First-principles data

- As4SeS3Br4 [Cm]: LDA conventional cell volume (Z = 2) 571.3 Å³, volume per atom 23.81 Å³
- NiPt2Si3 [R3m, #160]: PBEsol unit cell volume (hexagonal axes, Z = 3) 273.8 Å³, volume per atom 15.21 Å³
- PtRh2Zn [Cmmm]: r²SCAN unit cell volume 112.3 Å³, number of formula units Z 2
- SBr3AsF6 [P2_1/c, #14]: r2SCAN+rVV10 cell volume V 838.6 Å³, number of formula units Z 4
- Y3In2Al3N8 [Cm]: PBEsol unit cell volume 375.5 Å³, number of atoms in the cell 32, volume per atom 11.73 Å³
- AuV2C [P6_3/mmc, #194]: r²SCAN volume of the unit cell (8 atoms) 98.88 Å³
- PtCoRuSi6 [Imm2, #44]: PBE conventional cell volume 261.0 Å³, number of atoms in the cell 18
- Ti2CoIrSb2 [P-4m2]: PET-OMat-S (machine-learned potential) cell volume 110.5 Å³, number of atoms in the cell 6
- Pb2TeBr2 [C2/m]: rVV10 unit cell volume 356.2 Å³, number of formula units Z 2, volume per atom 35.62 Å³
- URb2Cl6 [P2_1/c, #14]: r2SCAN+U cell volume V (Z = 2) 624.4 Å³
- InTi2C MAX phase: PBEsol cell volume V (Z = 2) 117.3 Å³
- CrMn2Se4 [P-42m, #111]: rev-vdW-DF2 (remark: doubtful: the run may have ended in a false, metastable or unconverged electronic or spin state) conventional cell volume 167.6 Å³, number of atoms in the cell 7